Computed values

HSE06 + SOC gives the interface of GaAs1−xSbx (x = 0.5625) with AlxGa1−xSb (x = 0.1875) (substrate: InAs0.5P0.5(001)) an electron barrier from the first layer into the second of 0.523 eV, a hole barrier from the first layer into the second of -0.192 eV, a calculated first layer's gap of 0.522 eV and a calculated second layer's gap of 0.853 eV.